When rhodium(IV) oxide (No. 225) is calculated with DFT-LDA, the conventional cell volume is 111.7 Å³ and the number of formula units Z is 4. We ran r2SCAN meta-GGA on Rb3AsF6 (No. 12) and found that its conventional cell volume (Z = 4) is 805.2 Å³. We ran r2SCAN meta-GGA on Na2AgAuF8 (No. 69) and found that its conventional cell volume (Z = 4) is 645.4 Å³ and its volume per atom is 13.44 Å³. When ThMgC (No. 129) is calculated with vdW-DF3-opt2, the conventional cell volume (Z = 2) is 120.1 Å³ and the volume per atom is 20.01 Å³. When Be4Si3CN8 (No. 1) is calculated with r2SCAN meta-GGA, the conventional cell volume (16 atoms) is 124.6 Å³ and the volume per atom is 7.790 Å³. We ran DFT (PBEsol) on Ga2Al4AsBi5 (No. 156) and found that its conventional cell volume (Z = 1) is 363.5 Å³. When TlAlPAs (No. 156) is calculated with DFT (PBE), the conventional cell volume is 103.5 Å³ and the number of formula units Z is 1. When TlCu2Se2S (No. 36) is calculated with r2SCAN meta-GGA, the conventional cell volume is 540.5 Å³ and the number of formula units Z is 4.